Computed values

* rhombohedral FrOsF₆ (112̄0) (R3̄, No. 148), 4.0 Å film: HSE06 surface electron affinity 4.63 eV